First-principles data

r2SCAN+rVV10 run on VTe2 in P-3m1 finished: unit cell volume = 77.31 Å³, number of atoms in the cell = 3
r2SCAN+rVV10 run on Rb2PuI4Cl2 in P-1 finished: unit cell volume (9 atoms) = 349.7 Å³
BEEF-vdW run on CaGeO3 perovskite in Pnma finished: unit cell volume = 217.6 Å³, number of formula units Z = 4
PBEsol run on Zr3Ti3Sn2P in P-62m finished: unit cell volume (Z = 1) = 169.3 Å³, volume per atom = 18.81 Å³
PET-OMat-S (machine-learned potential) run on Cs2NbCl4I2 in I4/mmm finished: unit cell volume (18 atoms) = 695.4 Å³
PBE run on Ni2Pd5Pt5Si6 in Amm2 finished: unit cell volume = 508.7 Å³, number of formula units Z = 2
PET-OMAD-S (machine-learned potential) run on BeTe in Fm-3m finished: unit cell volume (Z = 4) = 149.0 Å³
revTPSS run on LaIr5 in P6/mmm finished: unit cell volume (6 atoms) = 105.1 Å³
r2SCAN+D3(BJ) run on KNa2LaI6 in R3 finished: unit cell volume (hexagonal axes) = 1265 Å³, number of formula units Z = 3
HSE06 run on Ta2NbW6Al3 in Immm (remark: doubtful: it relaxed to a cell whose proportions differ from the given one's by over 8%) finished: unit cell volume (24 atoms) = 389.0 Å³
r2SCAN run on RuO2 in P42/mnm finished: unit cell volume = 62.88 Å³, number of atoms in the cell = 6
PBEsol run on Ba2NaRuO6 in Fm-3m finished: unit cell volume (Z = 4) = 548.7 Å³